Calculated properties

Within PBEsol with the coupling to phonons, tetragonal Mo1 P1 Zr1 [#129] is found to have a Sommerfeld coefficient of 5.28 mJ/(mol K²).